{"compound": "orthorhombic SiNBr", "space_group": "Pbca", "method": "rev-vdW-DF2", "net moment [μB/atom]": 0.00}
{"compound": "K2Pb(OH)6", "space_group": "R-3", "method": "r2SCAN+rVV10", "net moment [μB/atom]": 0.00}
{"compound": "trigonal MnMoIr6", "space_group": "P-3m1", "system": "(2,2) superlattice", "method": "r2SCAN", "net moment [μB/atom]": 0.38}
{"compound": "rhombohedral NaBaTi4VTcO14", "space_group": "R3", "method": "r2SCAN+U", "net moment [μB/atom]": 0.00}